| formula | space group | theory | unit cell volume [Å³] | number of atoms in the cell | volume per atom [Å³] |
|---|---|---|---|---|---|
| LaCdSi | P-6m2 | r²SCAN | 75.63 | 3 | 25.21 |